{"formula": "Fe9Ni2Pt5", "sg": "P4/mmm", "xc": "DFT (r2SCAN)", "unit cell volume (16 atoms) [Å³]": 209.6}
{"formula": "CoPdNi2 intermetallic", "sg": "P4/mmm, No. 123", "xc": "HISS", "remark": "doubtful: it relaxed to a cell whose proportions differ from the given one's by over 8%", "unit cell volume (Z = 1) [Å³]": 52.34, "volume per atom [Å³]": 13.09}
{"formula": "Rh2PtIn intermetallic", "sg": "P4/mmm, No. 123", "xc": "N12", "unit cell volume (Z = 1) [Å³]": 61.43, "volume per atom [Å³]": 15.36}
{"formula": "cesium thulium molybdenum oxide CsTmMo2O8", "sg": "P-3m1, No. 164", "xc": "DFT (r2SCAN)", "unit cell volume [Å³]": 251.0, "number of formula units Z": 1, "volume per atom [Å³]": 20.92}
{"formula": "distrontium stannate (Sr2SnO4)", "sg": "Cmce, No. 64", "xc": "hybrid DFT (HSE06)", "unit cell volume [Å³]": 414.6, "number of formula units Z": 4}
{"formula": "dimercury sulfate (Hg2SO4)", "sg": "P2/c, No. 13", "xc": "PBE0", "unit cell volume (Z = 2) [Å³]": 247.1}
{"formula": "WC-type molybdenum mononitride", "xc": "DFT (LDA)", "unit cell volume [Å³]": 19.58, "number of atoms in the cell": 2, "volume per atom [Å³]": 9.788}
{"formula": "YbP", "sg": "Fm-3m", "xc": "r2SCAN+D4", "unit cell volume (8 atoms) [Å³]": 174.5, "volume per atom [Å³]": 21.81}
{"formula": "Al3P2As", "sg": "Imm2", "xc": "DFT (LDA)", "unit cell volume [Å³]": 248.9, "number of atoms in the cell": 12}
{"formula": "lithium aluminum disulfide (LiAlS2)", "sg": "Pmc21, No. 26", "xc": "r2SCANh", "unit cell volume [Å³]": 157.5, "number of atoms in the cell": 8}
{"formula": "MgZrTiO5", "sg": "C2/m", "xc": "SevenNet-l3i5 (machine-learned potential)", "unit cell volume (32 atoms) [Å³]": 410.3}
{"formula": "Ga7CCl12", "sg": "R-3, No. 148", "xc": "DFT (LDA)", "unit cell volume (hexagonal axes, Z = 3) [Å³]": 1187}
{"formula": "Sr2AgAl intermetallic", "sg": "P21/m, No. 11", "xc": "DFT (LDA)", "unit cell volume (Z = 2) [Å³]": 239.2, "volume per atom [Å³]": 29.90}
{"formula": "βII-trilithium vanadate", "xc": "DFT (r2SCAN)", "unit cell volume [Å³]": 167.5, "number of formula units Z": 2}
{"formula": "barium gallium silicide Ba4Ga3Si5", "sg": "P3m1, No. 156", "xc": "MS-B86bl", "unit cell volume [Å³]": 319.6, "number of formula units Z": 1}
{"formula": "strontium manganese rhenium oxide Sr2MnReO6", "sg": "C2/m, No. 12", "xc": "DFT (r2SCAN)", "unit cell volume [Å³]": 505.6, "number of atoms in the cell": 40}
{"formula": "La3AsTe3", "sg": "I4132, No. 214", "xc": "r2SCAN+rVV10", "unit cell volume (56 atoms) [Å³]": 2061, "volume per atom [Å³]": 36.81}
{"formula": "calcium bismuth vanadium oxide Ca2BiVO6", "sg": "I4/m, No. 87", "xc": "MACE-MPA-0 (machine-learned potential)", "unit cell volume [Å³]": 268.9, "number of atoms in the cell": 20}
{"formula": "KTl2MoCl6", "sg": "R-3m", "xc": "r2SCAN+U+rVV10", "unit cell volume (hexagonal axes) [Å³]": 1925, "number of atoms in the cell": 60}
{"formula": "GaAlN2", "sg": "P4/mmm", "xc": "DFT-PBEsol", "unit cell volume [Å³]": 35.54, "number of formula units Z": 1}
{"formula": "TiV2", "sg": "I4/mmm", "xc": "N12", "unit cell volume [Å³]": 84.86, "number of atoms in the cell": 6}
{"formula": "silicon(IV) selenide (SiSe2)", "sg": "P21/c, No. 14", "xc": "rev-vdW-DF2", "unit cell volume [Å³]": 653.1, "number of atoms in the cell": 24}
{"formula": "cesium silver yttrium iodide Cs2AgYI6", "sg": "Fm-3m, No. 225", "xc": "DFT (r2SCAN)", "unit cell volume (40 atoms) [Å³]": 1769}
{"formula": "HfSiGe2", "sg": "P-4m2, No. 115", "xc": "DFT (r2SCAN)", "remark": "doubtful: two programs disagree under PBEsol", "unit cell volume [Å³]": 98.92, "number of atoms in the cell": 4}